Simulation summary

HSE06 gives Cu2Hg2S3 in C2 a calculated min. direct gap of 1.60 eV.
As measured, NaPF6 (Fm-3m) has a density of 2.505 g/cm³ (cubic). r2SCAN0 gives NaPF6 (sodium hexafluorophosphate) in Fm-3m a calculated min. direct gap of 11.34 eV, a volumetric mass density of 2.43 g/cm3 and an energy relative to competing phases of 5 meV/atom.
HSE06 gives Rb2Pb2S3 in I2_13 a calculated min. direct gap of 2.21 eV.
HSE06 predicts that YAlN2 in P4/nmm has a calculated min. direct gap of 1.51 eV and a volumetric mass density of 5.04 g/cm3.
HSE06 predicts that Ba3In2WO9 in P-3m1 has a calculated min. direct gap of 3.89 eV.
r²SCAN predicts that NaLiMoO4 in I-4 has a calculated min. direct gap of 4.88 eV.
As measured, Ca(N3)2 (Fddd) has a density of 2.2 g/cm³. HSE06 gives Ca(N3)2 (calcium azide) in Fddd a calculated min. direct gap of 4.78 eV, a volumetric mass density of 2.19 g/cm3 and an energy relative to competing phases of 131 meV/atom.
HSE06 predicts that Pb4Se3Cl2 in P-3m1 has a calculated min. direct gap of 1.33 eV.
HSE06 gives NaNbSiO5 in Cc a calculated min. direct gap of 4.90 eV.
r²SCAN gives Na3TaO4 in C2/c a calculated min. direct gap of 5.30 eV.
r2SCAN+U+rVV10 gives MnSiO3 in P21/c a calculated min. direct gap of 3.22 eV.
HSE06 gives RbKLaNbO5 in P4/nmm a calculated min. direct gap of 5.18 eV and a volumetric mass density of 4.62 g/cm3.
HSE06 predicts that CsBiO2 in C2/c has a calculated min. direct gap of 3.44 eV, a volumetric mass density of 6.13 g/cm3 and an energy relative to competing phases of -21 meV/atom.
r2SCAN+U gives MgMoO3(SeO3) in P63 a calculated min. direct gap of 3.10 eV.
HSE06 gives LaGaTeO6 in P312 a calculated min. direct gap of 5.29 eV.
HSE06 predicts that Li7AuN2 in Cmmm has a calculated min. direct gap of 0.29 eV.